Calculated properties

When double perovskite K₂NaGaF₆ is calculated with r²SCAN0, the calculated band gap is 10.22 eV.
We ran r²SCAN+rVV10 on Na₄RuPtSb₄ in C2/m (+2.25% uniaxial strain along [010]) and found that its calculated band gap is 0.00 eV.
We ran DFT (LDA) on TiW (100) in Cmmm (7.8 Å film) and found that its calculated band gap is 0.00 eV.
In the lab, Ba0.5Sr0.5TiO3 (alloy, Pm-3m) shows an optical gap of 3.05 eV (film, spin-coated at 5500 rpm on Si(100), annealed 850 C, reflectance Tauc plot). When BaSrTi₂O₆ in I4mm is calculated with r²SCANh, the calculated band gap is 3.07 eV.